Simulation summary

- BiSb3As4S4 (space group No. 8): r2SCAN+D3(BJ) unit cell volume 595.4 Å³, number of formula units Z 2, volume per atom 24.81 Å³
- C21H15FO2S (space group No. 4): r2SCAN+rVV10 unit cell volume (80 atoms) 771.2 Å³